DFT results

Crystal & Space group & Functional & Result \\
\hline
Sc$_{2}$Fe$_{3}$Ge$_{5}$ & Ibam, orthorhombic & DFT-PBE & volume of the conventional unit cell 611.6 Å³; number of atoms in the cell 40 \\
Sr2Pt3AgGa4 & P-4m2 & DFT (r2SCAN) & volume of the conventional unit cell 202.0 Å³; number of atoms in the cell 10; volume per atom 20.20 Å³ \\
Ga$_{3}$P$_{4}$ & P1, triclinic & r²SCAN+rVV10 & volume of the conventional unit cell 1399 Å³; number of formula units Z 10 \\
K$_{2}$TcOF$_{4}$ & P4/mmm, tetragonal & DFT (r2SCAN) & volume of the conventional unit cell 136.8 Å³; number of formula units Z 1; volume per atom 17.10 Å³ \\
In$_{3}$AlN$_{2}$As$_{2}$ & C2, monoclinic & hybrid DFT (HSE06) & volume of the conventional unit cell 309.6 Å³; number of formula units Z 2 \\
Sc$_{3}$Sb$_{2}$Te & P$\bar{3}$m1, trigonal & hybrid DFT (HSE06) & volume of the conventional unit cell 151.4 Å³; number of atoms in the cell 6; volume per atom 25.23 Å³ \\
CaBi$_{2}$Se$_{2}$S$_{2}$ & R$\bar{3}$m, rhombohedral & DFT (r2SCAN) & volume of the conventional unit cell (hexagonal axes, Z = 3) 580.4 Å³ \\
scandium niobate & I4$_{1}$/a, tetragonal & SevenNet-l3i5 (machine-learned potential) & volume of the conventional unit cell (Z = 4) 272.7 Å³ \\